Computed values

| crystal | space group | functional | remark | result |
|---|---|---|---|---|
| Pb2Bi2Fe2ZrTiO12 | No. 5 | DFT-PBEsol | not the ground state | unit cell volume 543.9 Å³; number of atoms in the cell 40; volume per atom 13.60 Å³ |
| TaW2B4 | No. 71 | r2SCAN+rVV10 | - | cell volume 136.6 Å³; number of formula units Z 2 |
| Ta11Pd20Hg8 | Imm2 | r2SCAN+rVV10 | - | volume of the conventional unit cell 1335 Å³; number of formula units Z 2 |
| BaMnSO | P21/m | PET-OMat-S (machine-learned potential) | - | volume of the conventional unit cell (Z = 2) 172.0 Å³; volume per atom 21.49 Å³ |